{"compound": "rhombohedral Zr2CSb", "space_group": "R-3m, rhombohedral", "method": "r2SCAN meta-GGA", "real part of the relative permittivity at 633 nm": 2.5, "imaginary part of the dielectric function at 633 nm": 17}
{"compound": "orthorhombic CaTiS3 (calcium titanium sulfide)", "space_group": "Pnma, orthorhombic", "method": "r2SCAN meta-GGA", "ratio of bulk modulus to shear modulus": 1.78, "compressional wave velocity [km s⁻¹]": 6.82, "transverse speed of sound [km s⁻¹]": 3.86, "mean sound velocity v_m [km s⁻¹]": 4.29, "T_D [K]": 472, "minimum lattice thermal conductivity κ_min [W/mK]": 1.1}
{"compound": "YCuW2O8", "space_group": "P-1", "system": "interstitial H", "method": "r²SCAN with HSE06 band edges", "(+/0) donor level above the valence band [eV]": 1.54, "(+/0) donor level below the conduction band [eV]": 0.82, "(0/−) acceptor level above the valence band [eV]": 1.70, "(0/−) acceptor level below the conduction band [eV]": 0.66}
{"compound": "tetragonal HfZr2Cu", "space_group": "P4/mmm, tetragonal", "method": "r2SCAN meta-GGA", "near-Fermi-level density of states (DOS, window half-width ≈ 0.4 eV) [states/eV per atom]": 0.854}
{"compound": "BiBAsO3(BO3)", "space_group": "P213", "method": "r2SCAN meta-GGA", "net magnetization [μB per atom]": 0.00}
{"compound": "orthorhombic La2Ti2O7 (lanthanum dititanate)", "space_group": "Cmc21, orthorhombic", "method": "r2SCAN meta-GGA", "single-crystal elastic constant C11 [GPa]": 324, "single-crystal elastic constant C12 [GPa]": 95.9, "single-crystal elastic constant C13 [GPa]": 155, "single-crystal elastic constant C22 [GPa]": 218, "single-crystal elastic constant C23 [GPa]": 60.8, "single-crystal elastic constant C33 [GPa]": 192}
{"compound": "rhombohedral ScGa(BO3)2", "space_group": "R-3, rhombohedral", "method": "GW (G0W0 from r²SCAN)", "calculated direct band gap [eV]": 8.02, "quasiparticle weight at the valence band maximum": 0.79, "quasiparticle residue at the bottom of the conduction band": 0.80, "calculated band gap with SOC [eV]": 7.82, "calculated smallest same-k valence-to-conduction gap with SOC [eV]": 8.02}
{"compound": "trigonal Sn4GePb3", "space_group": "P3m1, trigonal", "method": "r2SCAN meta-GGA", "formation energy per atom [eV/atom]": 0.15}
{"compound": "ZrPdGeSi", "space_group": "Pmn21", "method": "DFT (PBEsol)", "remark": "without LO-TO splitting", "ω_max(Γ) [cm-1]": 317}
{"compound": "triclinic Ni13Pd2", "space_group": "P-1, triclinic", "method": "r2SCAN meta-GGA", "rigidity modulus [GPa]": 64.5, "modulus of elasticity in tension [GPa]": 175, "Poisson ratio": 0.35, "theoretical density [g/cm^3]": 9.52, "bulk modulus (K) [GPa]": 201, "universal anisotropy factor A_U": 0.41}
{"compound": "rhombohedral PbSc2RuO6", "space_group": "R3, rhombohedral", "system": "-1% biaxial strain in the (0001) plane", "method": "r2SCAN meta-GGA", "min. optical phonon freq. at Γ (imag. as negative) [cm-1]": -842.0}
{"compound": "hexagonal Y10Al3Bi3", "space_group": "P-62m, hexagonal", "method": "r2SCAN meta-GGA", "remark": "metallic, and in good metals electrons carry most of the heat", "ratio of bulk modulus to shear modulus": 1.43, "compressional wave velocity [km s⁻¹]": 4.49, "transverse speed of sound [km s⁻¹]": 2.70, "mean sound velocity v_m [km s⁻¹]": 2.99, "T_D [K]": 291, "minimum lattice thermal conductivity κ_min [W/mK]": 0.59}
{"compound": "tetragonal CuMg4O5", "space_group": "I4/mmm, tetragonal", "method": "r2SCAN meta-GGA", "K_0 [GPa]": 173}
{"compound": "(100)-oriented monoclinic TeSe5 surface", "space_group": "C2, monoclinic", "system": "5.3 Å film", "method": "DFT (PBEsol)", "E_vac − E_VBM [eV]": 5.81}
{"compound": "CH7N7O4", "space_group": "Pc", "method": "HSE06+BSE", "binding energy E_bind of the lowest momentum-direct exciton [eV]": 3.170}
{"compound": "triclinic Al3In3Se2S4", "space_group": "P1, triclinic", "method": "PET-OMAD-S (machine-learned potential)", "mean atomic volume [Å^3/atom]": 20.9}